Simulation summary

La2AlCrS6 (lanthanum aluminum chromium sulfide) (P21/c, no. 14) / r2SCAN shifted to the HSE06 gap / refractive index at long wavelengths 2.79 / electronic permittivity 7.77 / refractive index at 589 nm 3.20 / birefringence at long wavelengths 0.046 / birefringence at 589 nm 0.137 / onset of direct absorption at 1 per μm 2.02 eV
Bi2S2ICl (Pmm2) / r2SCAN+rVV10 shifted to the HSE06 gap / refractive index at long wavelengths 2.99 / electronic permittivity 8.93 / refractive index at 589 nm 3.91 / birefringence at long wavelengths 0.632 / birefringence at 589 nm 2.076 / onset of direct absorption at 1 per μm 2.11 eV
MgGeF4 (C2, no. 5) / r2SCAN+rVV10 shifted to the HSE06 gap / refractive index at long wavelengths 1.57 / electronic permittivity 2.46 / refractive index at 589 nm 1.59 / birefringence at long wavelengths 0.064 / birefringence at 589 nm 0.077 / Abbe number 36
NaInWF6 (P-31c) / r2SCAN+U shifted to the HSE06 gap / refractive index at long wavelengths 1.64 / electronic permittivity 2.68 / refractive index at 589 nm 1.68 / birefringence at long wavelengths 0.011 / birefringence at 589 nm 0.009 / onset of direct absorption at 1 per μm 3.21 eV
NaLiRuCl6 (P-31c) / r2SCAN shifted to the HSE06 gap / refractive index at long wavelengths 2.04 / electronic permittivity 4.15 / refractive index at 589 nm 1.90 / birefringence at long wavelengths 0.075 / birefringence at 589 nm 0.496 / onset of direct absorption at 1 per μm 1.79 eV
C11H11N3S2 (P-1, no. 2) / r2SCAN+rVV10 shifted to the HSE06 gap / refractive index at long wavelengths 1.90 / electronic permittivity 3.59 / refractive index at 589 nm 1.97 / birefringence at long wavelengths 0.383 / birefringence at 589 nm 0.456 / Abbe number 15
La2NHTe (I-4m2, no. 119) / r2SCAN shifted to the HSE06 gap / refractive index at long wavelengths 2.75 / electronic permittivity 7.58 / refractive index at 589 nm 2.99 / birefringence at long wavelengths 0.064 / birefringence at 589 nm 0.019 / onset of direct absorption at 1 per μm 1.55 eV
Rb2AgNbS4 (rubidium silver niobium sulfide) (Fddd, no. 70) / r2SCAN+rVV10 shifted to the HSE06 gap / refractive index at long wavelengths 2.16 / electronic permittivity 4.67 / refractive index at 589 nm 2.29 / birefringence at long wavelengths 0.124 / birefringence at 589 nm 0.146 / Abbe number 11
K7SrY2B15O30 (R32, no. 155) / r2SCAN shifted to the HSE06 gap / refractive index at long wavelengths 1.54 / electronic permittivity 2.36 / refractive index at 589 nm 1.55 / birefringence at long wavelengths 0.004 / birefringence at 589 nm 0.004 / Abbe number 71
C12H17NS (P21, no. 4) / r2SCAN+rVV10 shifted to the HSE06 gap / refractive index at long wavelengths 1.75 / electronic permittivity 3.07 / refractive index at 589 nm 1.79 / birefringence at long wavelengths 0.207 / birefringence at 589 nm 0.239 / Abbe number 25
CsMnRuCl6 (cesium manganese ruthenium chloride) (P312, no. 149) / r2SCAN+U+rVV10 shifted to the HSE06 gap / refractive index at long wavelengths 1.79 / electronic permittivity 3.21 / refractive index at 589 nm 2.01 / birefringence at long wavelengths 0.050 / birefringence at 589 nm 0.426 / onset of direct absorption at 1 per μm 2.04 eV
K2Cu2PdCl6 (potassium copper palladium chloride) (C2/m, no. 12) / r2SCAN+rVV10 shifted to the HSE06 gap / refractive index at long wavelengths 2.06 / electronic permittivity 4.26 / refractive index at 589 nm 2.97 / birefringence at long wavelengths 0.488 / birefringence at 589 nm 1.980 / onset of direct absorption at 1 per μm 1.94 eV
Li3Y3NpTe8 (R-3m) / r2SCAN+rVV10 shifted to the HSE06 gap / refractive index at long wavelengths 2.81 / electronic permittivity 7.90 / refractive index at 589 nm 3.18 / birefringence at long wavelengths 0.182 / birefringence at 589 nm 0.465 / onset of direct absorption at 1 per μm 1.71 eV
TlN2F (Cm, no. 8) / r2SCAN+rVV10 shifted to the HSE06 gap / refractive index at long wavelengths 1.72 / electronic permittivity 2.95 / refractive index at 589 nm 1.77 / birefringence at long wavelengths 0.146 / birefringence at 589 nm 0.167 / Abbe number 19
La(H2PO2)3·H2O (P-1, no. 2) / r2SCAN+rVV10 shifted to the HSE06 gap / refractive index at long wavelengths 1.63 / electronic permittivity 2.67 / refractive index at 589 nm 1.65 / birefringence at long wavelengths 0.031 / birefringence at 589 nm 0.032 / Abbe number 57
Rb2BrClF8 (Immm, no. 71) / r2SCAN shifted to the HSE06 gap / refractive index at long wavelengths 1.65 / electronic permittivity 2.72 / refractive index at 589 nm 1.68 / birefringence at long wavelengths 0.379 / birefringence at 589 nm 0.410 / Abbe number 34